B2 MgLi in Pm3̄m was studied in MACE-MPA-0 (machine-learned potential), where its cell volume V (2 atoms) equals 40.62 Å³.
WHfO₄ in I4₁md was studied in r2SCAN+D3(BJ)-ATM, where its cell volume V (24 atoms) equals 283.4 Å³.
Within PBE, Ag₂KPS₄ in I222 is found to have a cell volume V (Z = 2) of 374.8 Å³.
In₂ScAlN₄ in I4̄m2 was studied in PBEsol, where its cell volume V equals 180.6 Å³, its number of formula units Z equals 2 and its volume per atom equals 11.29 Å³.
K₂P₃ in Fmmm was studied in HSE06+D3, where its cell volume V (40 atoms) equals 1060 Å³ and its volume per atom equals 26.50 Å³.
Within PBE, Al₂MgO₄ in Pnma is found to have a cell volume V of 260.2 Å³, a number of atoms in the cell of 28 and a volume per atom of 9.292 Å³.
Ga2SbP in I-42d was studied in r²SCAN, where its cell volume V equals 386.1 Å³, its number of formula units Z equals 4 and its volume per atom equals 24.13 Å³.
Within r²SCAN, Ni₇Ta₇B₂P₅ in Amm2 is found to have a cell volume V (Z = 2) of 514.1 Å³.
Within r2SCAN+rVV10, PaH₂Cl₂ in R3̄m is found to have a cell volume V (hexagonal axes) of 247.2 Å³ and a number of atoms in the cell of 15.
HgZnSeTe in R3m was studied in Stillinger-Weber (force field), where its cell volume V (hexagonal axes) equals 332.3 Å³, its number of formula units Z equals 3 and its volume per atom equals 27.69 Å³.
Within MS2, Hg in P6/mmm is found to have a cell volume V of 71.46 Å³ and a number of atoms in the cell of 3.
ZrSnSSe₃ in P3m1 was studied in optB88-vdW, where its cell volume V (Z = 1) equals 154.9 Å³.